First-principles data

In2Si2P3Br3, free-standing 2D crystal / WC / computed electronic band gap 1.56 eV